{"formula": "orthorhombic SnZnCu₂S₄", "sg": "Fmm2", "xc": "PBE0-1/3", "remark": "doubtful: it includes the strain energy of another functional's geometry", "energy relative to the I4̄ ordering [meV/atom]": 2.857}